Calculated properties

Within r²SCAN + SOC, holes in the valence band of monoclinic PdGeS3 in C2/m, #12 (remark: The undoped crystal's own electrons and holes change the coefficient by 10 μV/K or more up to 10¹⁸ per cm³ at 900 K, and the second set's often at heavier doping and lower temperature too. Those values hang on the gap, and on giving electrons and holes the same relaxation time. r2SCAN usually makes a gap too narrow) is found to have a highest power factor normalised by the relaxation time at room temperature with a Seebeck coefficient of magnitude no less than 100 microvolts per K of 6.7 ×10¹⁰ W/(m K² s).